First-principles data

| Crystal | Space group | Functional | Remark | Result |
|---|---|---|---|---|
| tetragonal Zr-Ag-In compound Zr2AgIn | P4/mmm | HISS | - | cell volume V 83.43 Å³; number of formula units Z 1; volume per atom 20.86 Å³ |
| rhombohedral Mn5Te6 (manganese telluride) | R-3 | HSE06 hybrid DFT | doubtful: it relaxed to a cell whose proportions differ from the given one's by over 8% | cell volume V (hexagonal axes) 877.1 Å³; number of formula units Z 3 |
| tetragonal Co-Cu-Al compound CoCuAl2 | I4/mmm | TM | - | cell volume V (Z = 4) 191.1 Å³; volume per atom 11.94 Å³ |
| orthorhombic NbWMo2Si8 (niobium tungsten molybdenum silicide) | Pmmm | optB88-vdW | - | cell volume V (12 atoms) 169.5 Å³; volume per atom 14.12 Å³ |
| monoclinic LaY2ScO6 (lanthanum yttrium scandium oxide) | Cm | MACE-MPA-0+D3(BJ) (machine-learned potential) | - | cell volume V 278.9 Å³; number of formula units Z 2 |
| CuGe3Si | P-3m1 | r2SCAN meta-GGA | - | cell volume V (50 atoms) 986.5 Å³ |
| hexagonal ReZrS2Te2 | P-6m2 | rev-vdW-DF2 | - | cell volume V 135.9 Å³; number of formula units Z 1 |
| monoclinic La-Pd-Au compound La2Pd2Au3 | C2/m | r2SCAN+SOC | - | cell volume V 301.8 Å³; number of atoms in the cell 14; volume per atom 21.56 Å³ |
| tetragonal AuCs5SOSe | P4mm | SevenNet-0 (machine-learned potential) | - | cell volume V 409.5 Å³; number of atoms in the cell 9 |
| monoclinic Zn2FeO3 (zinc iron oxide) | P2_1 | r2SCAN+U | - | cell volume V 144.5 Å³; number of formula units Z 2 |
| tetragonal CuAuRe2O8 (copper gold rhenium oxide) | I-4 | PET-MAD-S 1.6 (machine-learned potential) | - | cell volume V (24 atoms) 328.4 Å³; volume per atom 13.68 Å³ |
| rhombohedral CaCN2 | R-3m | rSCAN | - | cell volume V (hexagonal axes) 172.9 Å³; number of atoms in the cell 12; volume per atom 14.40 Å³ |
| TiNiCu | I4mm | r2SCAN meta-GGA | - | cell volume V 75.72 Å³; number of formula units Z 2 |
| tetragonal CdZnCl4 (cadmium zinc chloride) | I-4 | r2SCAN+rVV10 | - | cell volume V 314.4 Å³; number of formula units Z 2; volume per atom 26.20 Å³ |
| monoclinic Sn2SrCs2Se2S2 | C2/m | optB88-vdW | - | cell volume V 625.3 Å³; number of formula units Z 2 |
| Th2TcCo3 | C2/m | r2SCAN meta-GGA | - | cell volume V 208.1 Å³; number of formula units Z 2 |
| rhombohedral Ga2In3PAs4 | R3m | PET-OMat-S (machine-learned potential) | - | cell volume V (hexagonal axes) 801.3 Å³; number of formula units Z 3 |
| tetragonal SrZn2MoN4 (strontium zinc molybdenum nitride) | P4/nmm | r2SCAN meta-GGA | - | cell volume V (16 atoms) 221.0 Å³; volume per atom 13.81 Å³ |
| TaGeSi | F222 | LAK | - | cell volume V 378.8 Å³; number of formula units Z 8 |
| cubic Sc3FeO (scandium iron oxide) | Pm-3m | r2SCAN meta-GGA | - | cell volume V 82.42 Å³; number of atoms in the cell 5 |
| tetragonal ZnCuAgSiSe4 | I-4 | r2SCAN+rVV10 | - | cell volume V (Z = 2) 357.3 Å³; volume per atom 22.33 Å³ |
| Rb2SnBr2Cl4 | I4/mmm | GGA-PBEsol | - | cell volume V (Z = 2) 544.2 Å³ |
| trigonal In3AlGa2N6 (indium aluminum gallium nitride) | P31m | PET-OMat-S (machine-learned potential) | - | cell volume V (12 atoms) 164.2 Å³ |
| hexagonal IrB (iridium boride) | P-6m2 | r2SCAN meta-GGA | - | cell volume V 21.52 Å³; number of formula units Z 1 |